[r2SCAN + SOC] Ga2Te5 (digallium pentatelluride) (Cc) (remark: The undoped crystal's own electrons and holes change the coefficient by 10 μV/K or more up to 10¹⁹ per cm³ at 900 K, and the second set's often at heavier doping and lower temperature too. Those values hang on the gap, and on giving electrons and holes the same relaxation time. r2SCAN usually makes a gap too narrow. HSE06 gives these bands a gap of 1.11 eV): thermoelectric power of the undoped crystal at 600 K with density-of-states scattering = -229 μV/K, thermoelectric power of the undoped crystal at 900 K with density-of-states scattering = -244 μV/K
[r2SCAN + SOC] Ga2Te3 (gallium(III) telluride) (Cc) (remark: The undoped crystal's own electrons and holes change the coefficient by 10 μV/K or more up to 10¹⁸ per cm³ at 900 K, and the second set's often at heavier doping and lower temperature too. Those values hang on the gap, and on giving electrons and holes the same relaxation time. r2SCAN usually makes a gap too narrow. HSE06 gives these bands a gap of 1.15 eV): thermoelectric power of the undoped crystal at 600 K with density-of-states scattering = 220 μV/K, thermoelectric power of the undoped crystal at 900 K with density-of-states scattering = 126 μV/K
[HSE06 + SOC] CsCl-type thallium(I) iodide (Pm-3m): thermoelectric power of the undoped crystal at 900 K with density-of-states scattering = -689 μV/K
[HSE06 + SOC] orthorhombic Sb2Se3 (Pnma): thermoelectric power of the undoped crystal at 900 K with density-of-states scattering = -602 μV/K
[r2SCAN + SOC] BiMgO3 (Pnma) (remark: The undoped crystal's own electrons and holes change the coefficient by 10 μV/K or more up to 10²¹ per cm³ at 300 K, up to 10²¹ at 600 K and up to 10²¹ at 900 K, and the second set's often at heavier doping and lower temperature too. Those values hang on the overlap, and on giving electrons and holes the same relaxation time. r2SCAN can close a real gap. HSE06 gives these bands no gap): thermoelectric power of the undoped crystal at 300 K with density-of-states scattering = 11 μV/K, thermoelectric power of the undoped crystal at 600 K with density-of-states scattering = 10 μV/K, thermoelectric power of the undoped crystal at 900 K with density-of-states scattering = 11 μV/K
[r2SCAN + SOC] zinc-blende AlAs (F-43m): thermoelectric power of the undoped crystal at 900 K with density-of-states scattering = -618 μV/K
[r2SCAN + SOC] Ag5AuF6 (C2/m) (remark: The undoped crystal's own electrons and holes change the coefficient by 10 μV/K or more up to 10¹⁸ per cm³ at 600 K and up to 10²⁰ at 900 K, and the second set's often at heavier doping and lower temperature too. Those values, of which some even have their sign reversed, hang on the gap, and on giving electrons and holes the same relaxation time. r2SCAN usually makes a gap too narrow. HSE06 gives these bands a gap of 1.76 eV): thermoelectric power of the undoped crystal at 600 K with density-of-states scattering = -593 μV/K, thermoelectric power of the undoped crystal at 900 K with density-of-states scattering = -439 μV/K
[r2SCAN + SOC] In5AuS8 (F-43m) (remark: The undoped crystal's own electrons and holes change the coefficient by 10 μV/K or more up to 10²⁰ per cm³ at 300 K, up to 10²⁰ at 600 K and up to 10²¹ at 900 K, and the second set's often at heavier doping and lower temperature too. Those values, of which some even have their sign reversed, hang on the gap, and on giving electrons and holes the same relaxation time. r2SCAN usually makes a gap too narrow. HSE06 gives these bands a gap of 0.56 eV): thermoelectric power of the undoped crystal at 300 K with density-of-states scattering = -93 μV/K, thermoelectric power of the undoped crystal at 600 K with density-of-states scattering = -64 μV/K, thermoelectric power of the undoped crystal at 900 K with density-of-states scattering = -55 μV/K
[HSE06 + SOC] Cu3AsO4 (P-43m): thermoelectric power of the undoped crystal at 300 K with density-of-states scattering = -577 μV/K, thermoelectric power of the undoped crystal at 900 K with density-of-states scattering = -194 μV/K
[HSE06 + SOC] Ag5(PO4)Se (P4/nmm): thermoelectric power of the undoped crystal at 900 K with density-of-states scattering = -715 μV/K
[r2SCAN + SOC] ordered Mg0.5Hg0.5Se (Pmn2_1) (remark: The undoped crystal's own electrons and holes change the coefficient by 10 μV/K or more up to 10¹⁸ per cm³ at 900 K, and the second set's often at heavier doping and lower temperature too. Those values hang on the gap, and on giving electrons and holes the same relaxation time. r2SCAN usually makes a gap too narrow. HSE06 gives these bands a gap of 1.31 eV): thermoelectric power of the undoped crystal at 600 K with density-of-states scattering = -718 μV/K, thermoelectric power of the undoped crystal at 900 K with density-of-states scattering = -476 μV/K
[r2SCAN + SOC] RbTlO2 (R-3m) (remark: The undoped crystal's own electrons and holes change the coefficient by 10 μV/K or more up to 10¹⁸ per cm³ at 900 K, and the second set's often at heavier doping and lower temperature too. Those values hang on the gap, and on giving electrons and holes the same relaxation time. r2SCAN usually makes a gap too narrow. HSE06 gives these bands a gap of 2.02 eV): thermoelectric power of the undoped crystal at 900 K with density-of-states scattering = -643 μV/K